Computed values

| Crystal | Symmetry | System | Functional | Result |
|---|---|---|---|---|
| rocksaline MgMoN2 | - | - | the RPA on formation and cohesion (on r2SCAN's orbitals) | compound formation energy from RPA total energies -0.96 eV per atom; cohesive energy E_coh from ACFDT-RPA 5.27 eV per atom |
| monoclinic MoS2Br12 | No. 12 | - | HSE | calculated band gap 1.28 eV |
| TiC6 | P6/mmm | double counting: fixed, bands: r2scan, kelvin: 600 | r2SCAN+DMFT at 600 K with a fixed double counting, paramagnetic | Eg (DMFT, paramagnetic) 0.0 eV; maximum instantaneous local moment along a single axis (DMFT) 1.73 Bohr magnetons |
| NaLi6BiO6 | R-3m | - | r²SCAN | CBM effective mass 0.53 mₑ |